(001)-oriented Zr3SiO8 surface (space group #121), outermost layer 2 O, subsurface ZrSi, from the bulk band edges
functional: DFT-r2SCAN
surface electron affinity: 3.37 eV

MgCdTe2 (space group P-4m2), (100) surface, ending in CdTe over MgTe, from the bulk band edges
functional: DFT-HSE06
surface electron affinity: 3.80 eV

hardystonite (Ca2ZnSi2O7), (110)-oriented surface, outermost layer Ca, subsurface 2 O, from the bulk band edges
functional: DFT-r2SCAN
surface electron affinity: 1.50 eV

(001)-oriented MgAu2F8 surface (space group #12), outermost layer AuF4, subsurface Mg, from the bulk band edges
functional: r2SCAN+rVV10
surface electron affinity: 6.18 eV